SnSiC2 (P3m1) by DFT (PBE) => K_0 157 GPa
ZnAlInSe4 (I-4) by PET-OMAD-S (machine-learned potential) => K_0 36 GPa
NaH (Fm-3m), at 12 GPa by DFT (PBEsol) => K_0 65 GPa [measured: NaH (NaCl, Fm-3m) at ambient pressure: bulk modulus 19 GPa]
Cd3HgTe4 (P-43m) by PET-MAD-S 1.6 (machine-learned potential) => K_0 38 GPa
LaNiSn2 (Cmcm) by r2SCAN meta-GGA => K_0 83 GPa
cubic barium calcium tungstate by r2SCAN meta-GGA => K_0 125 GPa
L12 Pt3Sn by DFT (PBEsol) => K_0 231 GPa
HfTiB2 (P4/mmm) by r2SCAN meta-GGA => K_0 173 GPa
antiperovskite Ti3InC (Pm-3m) by DFT (PBEsol) => K_0 160 GPa
Ti2RuC (P6_3/mmc) by MACE-MPA-0 (machine-learned potential) => K_0 183 GPa
sodium monouranate (Na2UO4) (Cmmm) by r2SCAN+rVV10 => K_0 47 GPa
KAgCl2 (P4/mmm) by DFT (PBEsol) => K_0 32 GPa